First-principles data

At the r2SCAN+rVV10 level, triclinic C₁₆H₁₀N₄O₄ in No. 2 shows an energy above the ground-state hull of 319 meV per atom, an atomisation energy per atom of 5.33 eV/atom and a D_calc of 1.49 g/cm3.
According to r2SCAN, tetragonal Ca₂ZnN₂ in No. 139 has an energy above the ground-state hull of 0.0 meV per atom, an atomisation energy per atom of 3.91 eV/atom and a D_calc of 3.61 g/cm3.
According to r2SCAN, Ba2MgMoO6 in Fm-3m has an energy above the ground-state hull of 0.0 meV per atom, an atomisation energy per atom of 5.74 eV/atom and a D_calc of 6.14 g/cm3.
According to r2SCAN, rhombohedral La₂YbSnO₆ in No. 148 has an energy above the ground-state hull of 109 meV per atom, an atomisation energy per atom of 6.09 eV/atom, a D_calc of 7.60 g/cm3 and an energy of formation including the spin-orbit interaction of -3.067 eV/atom.
According to r2SCAN, La2YRhO6 in P21/c has an energy above the ground-state hull of 32 meV per atom, an atomisation energy per atom of 6.50 eV/atom and a D_calc of 6.82 g/cm3.
At the r2SCAN+rVV10 level, triclinic RbHg₂NpBr₈ in No. 2 shows an energy above the ground-state hull of 77 meV per atom, an atomisation energy per atom of 2.79 eV/atom, a D_calc of 5.38 g/cm3 and an energy of formation including the spin-orbit interaction of -1.171 eV/atom.
At the r2SCAN level, cubic LiAg₃HfS₄ in No. 215 shows an energy above the ground-state hull of 98 meV per atom, an atomisation energy per atom of 4.00 eV/atom, a D_calc of 4.88 g/cm3 and an energy of formation including the spin-orbit interaction of -0.843 eV/atom.
According to r2SCAN, orthorhombic Sr₂NpO₄ in No. 55 has an energy above the ground-state hull of 0.0 meV per atom, an atomisation energy per atom of 6.07 eV/atom, a D_calc of 6.94 g/cm3 and an energy of formation including the spin-orbit interaction of -3.331 eV/atom.
At the r2SCAN+rVV10 level, trigonal CsPbBiI₆ in No. 149 shows an energy above the ground-state hull of 57 meV per atom, an atomisation energy per atom of 2.52 eV/atom, a D_calc of 4.78 g/cm3 and an energy of formation including the spin-orbit interaction of -0.768 eV/atom.
According to r2SCAN, orthorhombic Cs₂NbO₄H in No. 36 has an energy above the ground-state hull of 50 meV per atom, an atomisation energy per atom of 4.89 eV/atom and a D_calc of 3.63 g/cm3.
At the r2SCAN level, SrGeSeO6 in P-31c shows an energy above the ground-state hull of 112 meV per atom, an atomisation energy per atom of 4.54 eV/atom and a D_calc of 4.91 g/cm3.
At the r2SCAN+rVV10 level, monoclinic Rb₃UTe₄ in No. 13 shows an energy above the ground-state hull of 31 meV per atom, an atomisation energy per atom of 3.45 eV/atom, a D_calc of 4.95 g/cm3 and an energy of formation including the spin-orbit interaction of -1.150 eV/atom.
According to r2SCAN+U, infinite-layer SrFeO₂ has an energy above the ground-state hull of 26 meV per atom and a D_calc of 5.25 g/cm3.
According to r2SCAN, monoclinic K₂TiSi₆O₁₅ in No. 4 has an energy above the ground-state hull of 0.0 meV per atom, an atomisation energy per atom of 6.20 eV/atom and a D_calc of 2.72 g/cm3. When K2TiSi6O15 (davanite, P-1) is measured, the density is 2.754 g/cm³ (calculated from X-ray cell).
At the r2SCAN+U level, cubic Fr₂NpCl₆ in No. 225 shows an energy above the ground-state hull of 0.0 meV per atom and a D_calc of 4.67 g/cm3.
At the r2SCAN+U level, CuFeAu2O6 in C2/c shows an energy above the ground-state hull of 129 meV per atom, a D_calc of 8.72 g/cm3 and an energy of formation including the spin-orbit interaction of -0.605 eV/atom.
According to r2SCAN+rVV10, tetragonal zinc bromide in No. 142 has an energy above the ground-state hull of 0.0 meV per atom, an atomisation energy per atom of 2.56 eV/atom and a D_calc of 4.36 g/cm3. In experiments on it, the cohesive energy is 162.6 kcal/mol and the density is 4.219 g/cm³ (277 K).
According to r2SCAN+rVV10, trigonal copper iodide in No. 164 has an energy above the ground-state hull of 13 meV per atom, an atomisation energy per atom of 2.97 eV/atom, a D_calc of 6.04 g/cm3 and an energy of formation including the spin-orbit interaction of -0.166 eV/atom. In experiments on CuI (F-43m), the cohesive energy is 2.66 eV per atom (heats of formation) and the density is 5.63 g/cm³ (298 K). In experiments on CuI (marshite, F-43m), the formation enthalpy is -67.8 kJ/mol (298 K).
According to r2SCAN+rVV10, monoclinic Bi₃ScS₆ in No. 11 has an energy above the ground-state hull of 84 meV per atom, an atomisation energy per atom of 3.84 eV/atom, a D_calc of 5.95 g/cm3 and an energy of formation including the spin-orbit interaction of -0.720 eV/atom.
According to r2SCAN+rVV10, rhombohedral BiAsSe₃ in No. 160 has an energy above the ground-state hull of 53 meV per atom, an atomisation energy per atom of 2.98 eV/atom, a D_calc of 6.66 g/cm3 and an energy of formation including the spin-orbit interaction of -0.184 eV/atom.
According to r2SCAN, orthorhombic SrCaPdO₃ in No. 44 has an energy above the ground-state hull of 38 meV per atom, an atomisation energy per atom of 5.05 eV/atom and a D_calc of 5.54 g/cm3.
At the r2SCAN+rVV10 level, monoclinic Cm(NO₃)(OH)₂ in No. 4 shows an energy above the ground-state hull of 0.0 meV per atom, an atomisation energy per atom of 4.69 eV/atom, a D_calc of 6.28 g/cm3, a total magnetic moment of 0.00 μB per formula unit and an energy of formation including the spin-orbit interaction of -1.589 eV/atom.
At the r2SCAN+U level, Bi3FeO6 in Cmc21 shows an energy above the ground-state hull of 70 meV per atom, a D_calc of 8.38 g/cm3 and an energy of formation including the spin-orbit interaction of -1.243 eV/atom.
According to r2SCAN, CeCdAsN in P4/nmm has an energy above the ground-state hull of 0.0 meV per atom, an atomisation energy per atom of 4.23 eV/atom and a D_calc of 7.24 g/cm3.
At the r2SCAN+rVV10 level, monoclinic MnGaSe₃ in No. 12 shows an energy above the ground-state hull of 90 meV per atom, an atomisation energy per atom of 3.57 eV/atom and a D_calc of 5.01 g/cm3.
At the r2SCAN+rVV10 level, rhombohedral Rb₃Sc₃TiSe₈ in No. 166 shows an energy above the ground-state hull of 11 meV per atom, an atomisation energy per atom of 4.52 eV/atom and a D_calc of 4.25 g/cm3.
At the r2SCAN+U+rVV10 level, triclinic AgFe₂Br₆Cl₂ in No. 2 shows an energy above the ground-state hull of 85 meV per atom and a D_calc of 3.69 g/cm3.
According to r2SCAN+rVV10, AuClF2 in Pnna has an energy above the ground-state hull of 0.0 meV per atom, an atomisation energy per atom of 2.67 eV/atom, a D_calc of 6.40 g/cm3 and an energy of formation including the spin-orbit interaction of -0.968 eV/atom.
At the r2SCAN+rVV10 level, rhombohedral TcH₆F₁₂ in No. 148 shows an energy above the ground-state hull of 18 meV per atom, an atomisation energy per atom of 3.49 eV/atom and a D_calc of 2.72 g/cm3.
At the r2SCAN level, monoclinic PmTb₂HoN₄ in No. 10 (remark: 4f levels left out) shows an energy above the ground-state hull of 18 meV per atom and a D_calc of 9.34 g/cm3.
According to r2SCAN, rhombohedral Ca₂EuV₂O₈ in No. 166 has an energy above the ground-state hull of 9 meV per atom, an atomisation energy per atom of 6.04 eV/atom and a D_calc of 4.55 g/cm3.
According to r2SCAN+rVV10, tetragonal NaCu₂TaSe₄ in No. 111 has an energy above the ground-state hull of 42 meV per atom, an atomisation energy per atom of 4.29 eV/atom, a D_calc of 4.84 g/cm3 and an energy of formation including the spin-orbit interaction of -0.723 eV/atom.